Simulation summary

compound; space group; theory; √⟨u²⟩ per Cartesian component for V at 0 K [angstrom]; √⟨u²⟩ per Cartesian component for Co at 0 K [angstrom]; √⟨u²⟩ per Cartesian component for As at 0 K [angstrom]
VCoAs; No. 62; DFT (r2SCAN); 0.041; 0.037; 0.034